[HSE06] antifluorite Li2Se: computed band gap = 3.82 eV